Simulation summary

bismuth titanium niobate (space group No. 4)
functional: r2SCAN
rms displacement u_rms of Nb along [100] at T = 298 K: 0.070 Å
rms displacement of Nb along the b axis at 298 K: 0.067 Å
√⟨u_c²⟩ of Nb at 298 K: 0.073 Å
rms displacement u_rms of O along [100] at T = 298 K: 0.092 Å
rms displacement of O along the b axis at 298 K: 0.097 Å
√⟨u_c²⟩ of O at 298 K: 0.100 Å

Sr3SmRhO6 (space group R-3c), at 300 K
functional: r2SCAN
third- to second-order force ratio F_3/F_2 in percent at classical thermal displacements: 15
percentage contribution of four-phonon processes to the scattering of heat-carrying phonons: 5
percentage of lattice thermal conductivity from wave-like tunnelling: 9

scheelite calcium tungsten oxide, Cl-for-O substitution
functional: r2SCAN with HSE06 band edges
remark: further charges may be stable
emission linewidth at 300 K for hole capture by the 0 charge state: 0.63 eV

CaMoO4(001) on top of Sr3GeO(010)
functional: r2SCAN+rVV10
d_min (film–substrate): 2.29 Å
interfacial dipole energy: 1.75 eV